First-principles data

| formula | space group | case | theory | remark | result |
|---|---|---|---|---|---|
| orthorhombic perovskite yttrium scandate | - | antisite yttrium on the scandium sublattice, in the growth that favours it most | r2SCAN with HSE06 band edges | further charges may be stable | formation energy with Fermi level at valence band top (charge 0) 0.78 eV |
| LaY7O12 | #15 | fluorine replacing oxygen, site 8f at 0.13 0.36 0.03, in the growth that favours it most | r2SCAN with HSE06 band edges | further charges may be stable | formation energy with Fermi level at valence band top (charge +1) -3.83 eV; formation energy with Fermi level at valence band top (charge -1) 6.47 eV |
| YCuS2 | #62 | chromium replacing copper, in the growth that favours it most | r2SCAN with HSE06 band edges | - | formation energy with Fermi level at valence band top (charge +2) 0.21 eV; formation energy with Fermi level at valence band top (charge +1) 0.63 eV; formation energy with Fermi level at valence band top (charge 0) 1.69 eV; formation energy with Fermi level at valence band top (charge -1) 4.34 eV; formation energy with Fermi level at valence band top (charge -2) 7.47 eV |
| C15H13F | #9 | oxygen replacing fluorine, in equilibrium with the phases into which the crystal would decompose | r2SCAN+rVV10 with HSE06 band edges | further charges may be stable | formation energy with Fermi level at valence band top (charge 0) 1.03 eV; formation energy with Fermi level at valence band top (charge -1) 3.53 eV |
| aluminum fluoride | #63 | oxygen replacing fluorine, site 4c at 0 0.03 0.25, in the growth that favours it most | r2SCAN with HSE06 band edges | - | formation energy with Fermi level at valence band top (charge 0) 1.87 eV; formation energy with Fermi level at valence band top (charge -1) 6.98 eV |
| ordered Cd0.5Zn0.5Te | #8 | fluorine replacing tellurium, site 2a at 0.68 0 0.53, in the growth that favours it most | r2SCAN+rVV10 with HSE06 band edges | - | formation energy with Fermi level at valence band top (charge +1) 0.65 eV; formation energy with Fermi level at valence band top (charge 0) 1.98 eV; formation energy with Fermi level at valence band top (charge -1) 2.52 eV |
| Zr5Ti7O24 | #7 | titanium self-interstitial, in the growth that favours it most | r2SCAN with HSE06 band edges | - | formation energy with Fermi level at valence band top (charge +4) -13.06 eV; formation energy with Fermi level at valence band top (charge +3) -9.53 eV; formation energy with Fermi level at valence band top (charge +2) -5.93 eV; formation energy with Fermi level at valence band top (charge +1) -1.95 eV |
| C14H8Cu2N6O | #15 | fluorine replacing oxygen, in equilibrium with the phases into which the crystal would decompose | r2SCAN+rVV10 with HSE06 band edges | - | formation energy with Fermi level at valence band top (charge -1) 4.45 eV |
| Ca5Ga2As6 | #55 | arsenic vacancy, site 4h at 0.02 0.41 0.5, in the growth that favours it most | r2SCAN with HSE06 band edges | - | formation energy with Fermi level at valence band top (charge +1) 0.56 eV; formation energy with Fermi level at valence band top (charge 0) 0.90 eV; formation energy with Fermi level at valence band top (charge -1) 1.29 eV |
| perovskite lanthanum scandate | - | zirconium replacing scandium, in the growth that favours it most | r2SCAN with HSE06 band edges | further charges may be stable | formation energy with Fermi level at valence band top (charge +1) -4.38 eV; formation energy with Fermi level at valence band top (charge 0) 0.79 eV; formation energy with Fermi level at valence band top (charge -1) 7.47 eV |
| Mg2Mo3O8 | P63mc | N on O's site, site 2a at 0 0 0.05, in the growth that favours it most | r2SCAN with HSE06 band edges | - | formation energy with Fermi level at valence band top (charge -1) 2.78 eV |
| B2CS | #122 | silicon replacing boron, in the growth that favours it most | r2SCAN with HSE06 band edges | - | formation energy with Fermi level at valence band top (charge +1) 1.08 eV; formation energy with Fermi level at valence band top (charge 0) 3.23 eV |
| kesterite copper zinc germanium sulfide | - | germanium vacancy, in the growth that favours it most | r2SCAN with HSE06 band edges | further charges may be stable | formation energy with Fermi level at valence band top (charge +2) 2.88 eV; formation energy with Fermi level at valence band top (charge +1) 3.13 eV; formation energy with Fermi level at valence band top (charge -1) 4.35 eV; formation energy with Fermi level at valence band top (charge -3) 6.78 eV; formation energy with Fermi level at valence band top (charge -4) 9.00 eV |
| AgAuO2 | P21/c | S on O's site, in equilibrium with the phases into which the crystal would decompose | r2SCAN with HSE06 band edges | - | formation energy with Fermi level at valence band top (charge 0) 5.55 eV |
| SrTeSe2 | #6 | nitrogen replacing selenium, site 2c at -0.01 0.25 0.65, in the growth that favours it most | r2SCAN+rVV10 with HSE06 band edges | - | formation energy with Fermi level at valence band top (charge +1) 4.52 eV; formation energy with Fermi level at valence band top (charge 0) 3.88 eV; formation energy with Fermi level at valence band top (charge -1) 3.89 eV |
| karrooite (magnesium dititanate) | - | antisite titanium on the magnesium sublattice, in the growth that favours it most | r2SCAN with HSE06 band edges | further charges may be stable | formation energy with Fermi level at valence band top (charge +2) -7.54 eV; formation energy with Fermi level at valence band top (charge +1) -3.81 eV |
| Ag2InGaO4 | #164 | fluorine replacing oxygen, site 2d at 1/3 2/3 0.42, in equilibrium with the phases into which the crystal would decompose | r2SCAN with HSE06 band edges | - | formation energy with Fermi level at valence band top (charge +1) -0.24 eV; formation energy with Fermi level at valence band top (charge 0) 1.46 eV |
| ordered CdTe0.75Se0.25 | #160 | selenium vacancy, in the growth that favours it most | r2SCAN+rVV10 with HSE06 band edges | further charges may be stable | formation energy with Fermi level at valence band top (charge +2) 0.22 eV; formation energy with Fermi level at valence band top (charge +1) 1.27 eV; formation energy with Fermi level at valence band top (charge 0) 1.51 eV |
| ZnBeSi2N4 | I-4 | N vacancy, in the growth that favours it most | r2SCAN with HSE06 band edges | further charges may be stable | formation energy with Fermi level at valence band top (charge +3) -1.24 eV; formation energy with Fermi level at valence band top (charge +2) -0.56 eV; formation energy with Fermi level at valence band top (charge +1) 0.10 eV; formation energy with Fermi level at valence band top (charge 0) 3.85 eV; formation energy with Fermi level at valence band top (charge -1) 8.35 eV; formation energy with Fermi level at valence band top (charge -2) 13.75 eV |
| In6MoO12 | #148 | oxygen self-interstitial, in the growth that favours it most | r2SCAN with HSE06 band edges | - | formation energy with Fermi level at valence band top (charge -2) 7.07 eV |
| tetragonal yttrium oxyfluoride | - | magnesium replacing yttrium, in the growth that favours it most | r2SCAN with HSE06 band edges | further charges may be stable | formation energy with Fermi level at valence band top (charge 0) 2.17 eV; formation energy with Fermi level at valence band top (charge -1) 3.57 eV |
| MgZnSeS | #160 | nitrogen replacing sulfur, in the growth that favours it most | r2SCAN with HSE06 band edges | further charges may be stable | formation energy with Fermi level at valence band top (charge +1) 3.18 eV; formation energy with Fermi level at valence band top (charge 0) 2.31 eV; formation energy with Fermi level at valence band top (charge -1) 2.86 eV |
| YSi3N5 | #19 | vanadium replacing yttrium, in the growth that favours it most | r2SCAN with HSE06 band edges | further charges may be stable | formation energy with Fermi level at valence band top (charge +1) 1.71 eV; formation energy with Fermi level at valence band top (charge 0) 2.86 eV; formation energy with Fermi level at valence band top (charge -1) 5.47 eV; formation energy with Fermi level at valence band top (charge -2) 10.23 eV |
| barium telluride | #194 | sodium replacing barium, in the growth that favours it most | r2SCAN+rVV10 with HSE06 band edges | further charges may be stable | formation energy with Fermi level at valence band top (charge +1) 0.99 eV; formation energy with Fermi level at valence band top (charge 0) 0.95 eV; formation energy with Fermi level at valence band top (charge -1) 1.15 eV |
| tetragonal scheelite BiVO4 | I41/a | interstitial V, in the growth that favours it most | r2SCAN with HSE06 band edges | further charges may be stable | formation energy with Fermi level at valence band top (charge +5) -7.58 eV; formation energy with Fermi level at valence band top (charge +4) -6.16 eV; formation energy with Fermi level at valence band top (charge +3) -4.79 eV; formation energy with Fermi level at valence band top (charge +2) -2.67 eV; formation energy with Fermi level at valence band top (charge 0) 2.39 eV |
| zinc arsenate | #14 | antisite zinc on the arsenic sublattice, in the growth that favours it most | r2SCAN with HSE06 band edges | - | formation energy with Fermi level at valence band top (charge +2) 2.62 eV; formation energy with Fermi level at valence band top (charge 0) 5.65 eV; formation energy with Fermi level at valence band top (charge -1) 7.83 eV; formation energy with Fermi level at valence band top (charge -2) 10.41 eV; formation energy with Fermi level at valence band top (charge -3) 13.68 eV |
| IrTe6Br3 | #167 | oxygen replacing bromine, in equilibrium with the phases into which the crystal would decompose | r2SCAN+rVV10 with HSE06 band edges | further charges may be stable | formation energy with Fermi level at valence band top (charge 0) 1.46 eV; formation energy with Fermi level at valence band top (charge -1) 2.02 eV |
| BaAl4O7 | Pnma | O vacancy, site 8d at 0.11 0.61 0.65, in the growth that favours it most | r2SCAN with HSE06 band edges | further charges may be stable | formation energy with Fermi level at valence band top (charge +2) -7.08 eV; formation energy with Fermi level at valence band top (charge +1) -2.65 eV; formation energy with Fermi level at valence band top (charge 0) 0.74 eV |
| K3VO3S | #11 | nitrogen replacing sulfur, in the growth that favours it most | r2SCAN with HSE06 band edges | - | formation energy with Fermi level at valence band top (charge +1) 1.89 eV; formation energy with Fermi level at valence band top (charge 0) 2.63 eV; formation energy with Fermi level at valence band top (charge -1) 4.84 eV |
| SrCaSn | Pnma | interstitial Sn, in the growth that favours it most | r2SCAN with HSE06 band edges | - | formation energy with Fermi level at valence band top (charge +4) 2.57 eV; formation energy with Fermi level at valence band top (charge +3) 1.99 eV; formation energy with Fermi level at valence band top (charge +2) 1.69 eV; formation energy with Fermi level at valence band top (charge +1) 1.71 eV; formation energy with Fermi level at valence band top (charge 0) 2.11 eV; formation energy with Fermi level at valence band top (charge -1) 2.69 eV |
| LiCuCO3 | #14 | lithium vacancy, in the growth that favours it most | r2SCAN with HSE06 band edges | further charges may be stable | formation energy with Fermi level at valence band top (charge 0) 0.20 eV; formation energy with Fermi level at valence band top (charge -1) 1.01 eV |
| Be2Ge2AsP3 | #5 | ytterbium replacing germanium, in the growth that favours it most | r2SCAN with HSE06 band edges | further charges may be stable | formation energy with Fermi level at valence band top (charge -1) 3.13 eV; formation energy with Fermi level at valence band top (charge -2) 4.97 eV |